DFT results

formula	symmetry	theory	remark	result
TaNb6W5	Immm	r2SCAN meta-GGA	-	plasma frequency 7.09 eV; rms Fermi velocity 6.33 ×10⁵ m/s; resistivity times mean free path 6.91 ×10⁻¹⁶ Ω m²; lowest plasma frequency 6.69 eV; highest plasma frequency 7.80 eV; resistivity times mean free path along best axis 5.87 ×10⁻¹⁶ Ω m²
Ba2ZnF8	C2/m, no. 12	r2SCAN meta-GGA	-	energy above hull 60 meV/atom; cohesive energy 4.11 eV/atom; density 5.05 g/cm³
FeNiB	Pnma, no. 62	r2SCAN meta-GGA	-	volume 9.0 Å³/atom
AuTcBr6	C2/m, no. 12	r²SCAN+rVV10	-	theoretical band gap 0.47 eV
ScMn2Al5	I4/mmm, no. 139	SevenNet-0 (machine-learned potential)	-	formation energy -0.35 eV/atom
ScPt2Ga	I4/mmm, no. 139	r2SCAN meta-GGA	-	colour CIELAB (L*) 82; colour CIELAB (a*) -2; colour CIELAB (b*) 5; colour CIELAB (C*) 5
Zn3Hg2S4Se	I-4m2, no. 119	DFT (PBEsol)	-	electron effective mass 0.06 m_e
Ca2LuNi7P3	I-4m2, no. 119	r2SCAN meta-GGA	without LO-TO splitting	highest zone-center phonon 406 cm-1
K3CeF7	Cm, no. 8	HSE06 hybrid DFT	-	theoretical least direct gap 5.17 eV; theoretical band gap with spin-orbit coupling 5.05 eV; theoretical least direct gap with spin-orbit coupling 5.05 eV
ScMnNiGe2	I-4m2, no. 119	r2SCAN meta-GGA	-	bulk modulus 115 GPa
Mg4Ta3NbN8	R-3m, no. 166	r2SCAN meta-GGA	-	mean Bader basin volume (Mg) 4.6 Å³; mean Bader basin volume (Ta) 10.3 Å³; mean Bader basin volume (Nb) 10.6 Å³; mean Bader basin volume (N) 13.3 Å³
Pm2Hf2O7	Fd-3m, no. 227	r2SCAN meta-GGA	-	electron effective mass 0.70 m_e